Q: What does r²SCAN+rVV10 give for NdGdH2Cl4 (space group P-6m2, No. 187)?
A: The electron density of states mass is 28 m_e, the effective density of conduction states at 300 K is 3.6e+21 per cm³, the distance to the next conduction band of its spin is 0.00 eV, the hole mass is 3.8 m_e, the hole density of states mass is 3.4 m_e and the effective density of valence states at 300 K is 1.5e+20 per cm³.

Q: What does HSE06 give for ScNb4Te8 (space group P63/mmc, No. 194)?
A: The calculated band gap is 0.00 eV.

Task: estimate the PET-OMat-S+D3(BJ) (machine-learned potential) result for CsRbSb2S4 (space group C2, No. 5).
Answer: lowest optical phonon at the zone centre (negative if imaginary) 27.22 cm⁻¹

Task: estimate the PBEsol+DMFT result for Fe2Pd5 (space group C2/c) (-0.8% uniaxial strain along [010]).
Answer: largest lasting moment of a d shell in the paramagnet 2.935 μB and largest instantaneous moment of a d shell 3.051 μB

Q: What does r2SCAN give for amorphous silicon zirconium boron oxynitride (Zr/(Si+Zr+B) = 0.12, B/(Si+Zr+B) = 0.07, N/(N+O) = 0.06) (remark: a learned potential made the glass)?
A: The static dielectric constant is 4.803.

Q: What does PBEsol give for In2TiF6 (space group C2/m, No. 12)?
A: The formation energy is -2.65 eV per atom.

Q: What does r2SCAN give for Ta2Rh3Ir3 (space group Pmmm, No. 47)?
A: The nearest neighbours (Ta–Ir) is 2.73 Å, the nearest neighbours (Rh–Ir) is 2.74 Å and the nearest neighbours (Rh–Rh) is 2.74 Å.

Experiment gives Rh2S3 (Pbcn) a cohesive energy of 4.61 eV per atom and a density of 6.4 g/cm³ (298 K).
Task: estimate the r2SCAN result for rhodium sesquisulfide (Rh2S3) (space group R-3, No. 148).
Answer: energy above hull 72 meV/atom, cohesive energy 4.50 eV/atom and density 5.77 g/cm³